When I4/mcm Hf2Si(101) on P63mc GaN(10-10) is calculated with r2SCAN+rVV10, the minimum interfacial distance is 2.09 Å and the dipole potential step across the interface is -0.52 eV. We ran r2SCAN+rVV10 on a Nb₂AlC(0001)/YCuS₂(100) stack and found that its minimum interfacial distance is 2.49 Å and its dipole potential step across the interface is 0.612 eV. When a Cu₆Sn₅(001)/tantalum dioxide (110) stack is calculated with r2SCAN+rVV10, the minimum interfacial distance is 1.93 Å and the interfacial contact potential is 0.861 eV. When Fm-3m TaC(100) on Pmn21 Cu3PSe4(010) is calculated with r2SCAN+rVV10, the minimum interfacial distance is 1.96 Å and the dipole potential step across the interface is -1.12 eV.